Simulation summary

Li2Sr3CaY2Mg10N12 (C2/m) | r²SCAN+U ΔSCF, scaled to measurement | energy of Ce³⁺'s lowest 4f-5d absorption 1.64 eV